First-principles data

Crystal & Symmetry & Method & Cell volume per atom [A^3/atom] \\
\hline
ScAl3N4 & Amm2 & PET-OMAD-S (machine-learned potential) & 11.4 \\
V3Al & P4/mmm & DFT-r2SCAN & 14.2 \\
Nb2V2N5 & Cm & PET-MAD-S 1.6 (machine-learned potential) & 10.3 \\
rhombohedral Bi$_{6}$GeSe$_{10}$ & #166 & r2SCAN+rVV10 & 28.2 \\